Calculated properties

Q: What does PBEsol+D3(BJ) give for ordered Mg0.25Hg0.5Zn0.25O in Cm, no. 8?
A: The conventional cell volume (16 atoms) is 224.8 Å³.

Task: estimate the GGA-PBE result for Zr2CN in C2/c, no. 15.
Answer: conventional cell volume 405.5 Å³, number of atoms in the cell 32 and volume per atom 12.67 Å³